First-principles data

Calculations on Pb4SnS3Se2 (Imm2) (-1% biaxial strain in the (100) plane) with PBEsol yield a volume per atom of 26.1 Å3/atom. Calculations on Ga₅HO₈ (P6₃mc) with r2SCAN yield a volume per atom of 9.5 Å3/atom.